Calculated properties

Formula & Space group & Method & Result \\
\hline
ZnIn2Po4 & I-4 & r²SCAN+rVV10 shifted to the HSE06 gap & theoretical absorption threshold measured from the band-gap energy 0.11 eV; direct absorption edge (α = 10 μm⁻¹) 1.90 eV; α_dir(589 nm) 32 per μm; theoretical maximum power conversion efficiency of a 0.5 μm thick solar cell from direct absorption 17.8 % \\
Sr2Al3 & Fdd2 & r²SCAN & shear modulus G 23.2 GPa; Young's modulus (Y) 58.0 GPa; Poisson ratio 0.25; density 3.04 g cm⁻³; K 38.6 GPa; universal anisotropic index 0.63 \\